Computed values

Formula; Symmetry; Functional; Result
Ce4NpS10; No. 87; DFT-r2SCAN; "conventional cell volume 701.1 Å³; number of formula units Z 2"
FeO4RbTi; No. 150; r2SCAN+U; "unit cell volume 257.7 Å³; number of atoms in the cell 14; volume per atom 18.41 Å³"
MgO4Zn3; No. 9; SevenNet-0 (machine-learned potential); unit cell volume (32 atoms) 395.6 Å³
RhCu5; P4/mmm; DFT-PBEsol; unit cell volume (6 atoms) 70.63 Å³
As4Cu2Mg3O16; No. 1; r2SCAN+U; "conventional cell volume 308.0 Å³; number of atoms in the cell 25"
IrPtAl2; P4/mmm; DFT-r2SCAN; unit-cell volume (Z = 1) 55.62 Å³
Al4Ba; No. 139; PET-OMat-S (machine-learned potential); "volume of the conventional unit cell 237.5 Å³; number of formula units Z 2; volume per atom 23.75 Å³"
Cu2HgTiTe4; I-42m; AM05; unit-cell volume (Z = 2) 462.1 Å³
WOF2; Ima2; r2SCAN+rVV10; cell volume (Z = 4) 224.2 Å³
fcc lead; -; DFT-PBEsol; "unit cell volume (4 atoms) 120.2 Å³; volume per atom 30.05 Å³"
Co2Ga3RhZr3; No. 189; DFT-r2SCAN; "unit cell volume 142.7 Å³; number of formula units Z 1; volume per atom 15.85 Å³"
beryllium diphosphide; No. 15; r2SCAN+rVV10; "cell volume V 754.6 Å³; number of formula units Z 16"